First-principles data

[DFT-r2SCAN] LaScGe (Pnma): unit cell volume (Z = 4) = 310.3 Å³
[MACE-MPA-0 (machine-learned potential)] Co2Ag3Cu11 (P3m1): unit cell volume = 211.3 Å³, number of formula units Z = 1
[DFT-PBEsol] CuAgAs2O4 (P1): unit cell volume (8 atoms) = 123.5 Å³, volume per atom = 15.44 Å³
[DFT-PBE] Fe2SiO4F2 (C2): unit cell volume = 321.8 Å³, number of formula units Z = 2